Simulation summary

Formula; Space group; Theory; Remark; Result
K2TiRuC6; Fm-3m, #225; PBEsol; -; volume of the unit cell (40 atoms) 540.7 Å³
LiSm2FeO6; P2_1/c, #14; r2SCAN+U; -; volume of the unit cell (Z = 2) 219.0 Å³
La3In2Al; P-3m1, #164; PBEsol; -; "volume of the unit cell 171.6 Å³; number of atoms in the cell 6"
In6S7; P21/m; PET-OMAD-S (machine-learned potential); -; "volume of the unit cell 588.2 Å³; number of atoms in the cell 26; volume per atom 22.62 Å³"
RbMn2P2H; Cmcm, #63; r²SCAN; -; "volume of the unit cell 466.8 Å³; number of formula units Z 4; volume per atom 19.45 Å³"
WFe2Ni; I4/mmm, #139; PBEsol; -; "volume of the unit cell 93.09 Å³; number of formula units Z 2"
Mo3MnSn2C2; P3m1, #156; PBEsol; -; "volume of the unit cell (8 atoms) 110.5 Å³; volume per atom 13.81 Å³"
NaAgSc2S4; R-3m, #166; r²SCAN; -; "volume of the unit cell (hexagonal axes) 475.4 Å³; number of formula units Z 3"
YSc2CuAl3Ge2; Amm2, #38; MACE-MPA-0 (machine-learned potential); -; volume of the unit cell (18 atoms) 324.1 Å³
Sn2SSe; Pmm2, #25; PET-MAD-S 1.6 (machine-learned potential); doubtful: it relaxed to a cell whose proportions differ from the given one's by over 8%; "volume of the unit cell 110.2 Å³; number of formula units Z 1"
Li5Sc4WIr4CuSn5; I-4, #82; r2SCANh; -; "volume of the unit cell 650.0 Å³; number of formula units Z 2"
Ta4Nb4NiPd3; I4mm, #107; rMS-RPBEl; -; volume of the unit cell (Z = 2) 395.1 Å³
perovskite KUO3; -; HSE06; -; "volume of the unit cell (5 atoms) 78.91 Å³; volume per atom 15.78 Å³"
SrAuIn; Pnma, #62; r²SCAN; -; volume of the unit cell (Z = 4) 315.4 Å³
Sr3La4Se8; C2/m; r2SCAN+rVV10; -; "volume of the unit cell 922.5 Å³; number of atoms in the cell 30"
Cu2MgSnS4; I-42m; r2SCAN+rVV10; -; "volume of the unit cell (16 atoms) 325.9 Å³; volume per atom 20.37 Å³"